DFT results

RhMgCa2O6 [C2/m, #12] / r²SCAN / shear modulus of elasticity: 64.5 GPa / Young's modulus (Y): 168 GPa / Poisson's ratio σ: 0.30 / mass per unit volume: 4.42 g/cm3 / K: 142 GPa / universal elastic anisotropy (A_U): 0.44